{"compound": "BaPt₂Ga₂", "space_group": "P4/nmm", "method": "r²SCAN+D3(BJ)+SOC", "cell volume V [Å³]": 205.6, "number of atoms in the cell": 10, "volume per atom [Å³]": 20.56}
{"compound": "WRu", "space_group": "P4/mmm", "method": "RPBE", "cell volume V [Å³]": 30.50, "number of atoms in the cell": 2, "volume per atom [Å³]": 15.25}
{"compound": "SrCaO2", "space_group": "R-3m", "method": "DFT (PBEsol)", "cell volume V (hexagonal axes) [Å³]": 181.7, "number of atoms in the cell": 12}
{"compound": "PbHgZn₂Te₂Se₂", "space_group": "P1", "method": "HSE06 hybrid DFT", "cell volume V [Å³]": 244.3, "number of formula units Z": 1, "volume per atom [Å³]": 30.54}
{"compound": "V₂C", "space_group": "P-3m1", "method": "r2SCAN meta-GGA", "cell volume V (3 atoms) [Å³]": 32.28}
{"compound": "MgAl", "space_group": "R-3m", "method": "DFT (PBEsol)", "cell volume V (hexagonal axes, Z = 3) [Å³]": 114.9}
{"compound": "BeInAlTe₄", "space_group": "I-4", "method": "r²SCAN+rVV10", "cell volume V (14 atoms) [Å³]": 425.0}
{"compound": "K₅HF₄", "space_group": "R-3m", "method": "PET-MAD-S 1.6 (machine-learned potential)", "cell volume V (hexagonal axes, Z = 3) [Å³]": 581.2}
{"compound": "Zn₆SeSTe₄", "space_group": "I222", "method": "PET-OMat-S+D3(BJ) (machine-learned potential)", "cell volume V (Z = 2) [Å³]": 554.2, "volume per atom [Å³]": 23.09}
{"compound": "AgInTe2", "space_group": "P-4m2", "method": "DFT-LDA", "cell volume V [Å³]": 126.3, "number of atoms in the cell": 4, "volume per atom [Å³]": 31.59}
{"compound": "Hg3SSe2", "space_group": "Cc", "method": "DFT (PBEsol)", "cell volume V [Å³]": 667.1, "number of atoms in the cell": 24}
{"compound": "Cs₂BaPuO₆", "space_group": "Fm-3m", "method": "r2SCAN meta-GGA", "cell volume V (40 atoms) [Å³]": 788.0}
{"compound": "Hf2TiRu", "space_group": "P4/mmm", "method": "BEEF-vdW", "cell volume V (4 atoms) [Å³]": 73.96}
{"compound": "Pd2AuGa2", "space_group": "P4/mbm", "method": "DFT (PBEsol)", "cell volume V (10 atoms) [Å³]": 150.9, "volume per atom [Å³]": 15.09}
{"compound": "HgCdSe₂", "space_group": "R3m", "method": "r2SCAN meta-GGA", "cell volume V (hexagonal axes) [Å³]": 700.7, "number of formula units Z": 6}
{"compound": "BaCu₂ZrSe₄", "space_group": "Pma2", "method": "HSEsol", "cell volume V (Z = 2) [Å³]": 438.9}
{"compound": "Cs₃CuZnTe₂I₂", "space_group": "I-4m2", "method": "r2SCAN meta-GGA", "cell volume V [Å³]": 681.5, "number of formula units Z": 2}
{"compound": "Cs₂CuSbF₆", "space_group": "P4/mmm", "method": "AM05", "cell volume V (Z = 1) [Å³]": 199.0, "volume per atom [Å³]": 19.90}
{"compound": "Ir₃Sn₇", "space_group": "Im-3m", "method": "r²SCAN+rVV10", "cell volume V [Å³]": 828.4, "number of formula units Z": 4}
{"compound": "TaIrCo2", "space_group": "Amm2", "method": "r2SCAN meta-GGA", "cell volume V (Z = 4) [Å³]": 207.2, "volume per atom [Å³]": 12.95}
{"compound": "V₃Pd₂", "space_group": "I4/mmm", "method": "r2SCAN meta-GGA", "cell volume V [Å³]": 138.9, "number of formula units Z": 2}
{"compound": "K₂HfH₆", "space_group": "P-62m", "method": "optB86b-vdW", "cell volume V (Z = 1) [Å³]": 111.6}
{"compound": "Ba₂SeS", "space_group": "P4/mmm", "method": "DFT (PBEsol)", "cell volume V [Å³]": 133.8, "number of atoms in the cell": 4, "volume per atom [Å³]": 33.46}
{"compound": "Al₃BAs₄", "space_group": "R3m", "method": "r²SCAN+rVV10", "cell volume V (hexagonal axes, Z = 3) [Å³]": 492.8, "volume per atom [Å³]": 20.53}